When As1 Ca2 I1 (R-3m) is calculated with r2SCAN+rVV10, the formation energy relative to the convex hull is 0.0 meV atom⁻¹, the cohesive energy of the solid is 3.89 eV atom⁻¹, the mass density is 3.85 g cm⁻³ and the formation enthalpy with spin-orbit coupling is -1.645 eV atom⁻¹.